When Cs₂PbSe₂ in P2₁/c is calculated with r²SCAN+rVV10, the total spin moment is 0.00 μB/formula unit.

We ran DFT (r2SCAN) on La3PtCu in P-1 and found that its net moment per formula unit is 0.26 μB.

We ran r²SCAN+rVV10 on LiMnVO₄ in Imma and found that its net moment is 0.00 μB/formula unit.

When LiAl₅As₄Se₂ in Pmc2₁ is calculated with r²SCAN+rVV10, the total spin moment is 0.00 μB per formula unit.

We ran r²SCAN+U on La2NiO4 in Cmce and found that its net magnetic moment is 0.00 μB/formula unit.

When U₃P₃S in R3̄ is calculated with DFT (r2SCAN), the net magnetic moment per f.u. is 7.0 μ_B.

When RbHfZr₂TaN₅ in P3m1 is calculated with DFT (r2SCAN), the magnetic moment per formula unit is 0.00 μB.

When Ho8PdCu8Pb7 in Fmm2 is calculated with DFT (r2SCAN) (remark: 4f moments left out), the total magnetic moment is 0.00 μB per formula unit.